Ti2ScKO6 (Pmm2)
functional: PBEsol
unit cell volume: 123.0 Å³
number of formula units Z: 1

Ga2InTe3 (C2/m)
functional: r²SCAN
unit cell volume: 817.9 Å³
number of atoms in the cell: 24
volume per atom: 34.08 Å³

Ni3Fe2Mn (Amm2)
functional: MEAM (force field)
unit cell volume: 138.6 Å³
number of formula units Z: 2
volume per atom: 11.55 Å³

Bi2ONF (Pnma)
functional: r2SCAN+D4
unit cell volume (Z = 4): 342.6 Å³

In3Al5Sb4As4 (Cm)
functional: HSE06
unit cell volume: 918.6 Å³
number of formula units Z: 2

AlIn2ScN4 (Cm)
functional: r²SCAN
unit cell volume: 221.9 Å³
number of formula units Z: 2

YNbN2I2 (C2/m)
functional: r2SCAN+rVV10
unit cell volume: 597.6 Å³
number of atoms in the cell: 24
volume per atom: 24.90 Å³

GaAl2InP3Sb (Imm2)
functional: PBEsol
unit cell volume (32 atoms): 753.9 Å³

SnRuZr (P-62m)
functional: r²SCAN
unit cell volume (9 atoms): 168.7 Å³

SeBr4 (selenium tetrabromide) (P212121)
functional: PBE+D3(BJ)
unit cell volume (20 atoms): 616.3 Å³
volume per atom: 30.82 Å³

MgInGa4O8 (F-43m)
functional: PBEsol
unit cell volume: 627.6 Å³
number of atoms in the cell: 56

Ni3MgCa2H9 (P-3m1)
functional: PBEsol
unit cell volume: 120.5 Å³
number of atoms in the cell: 15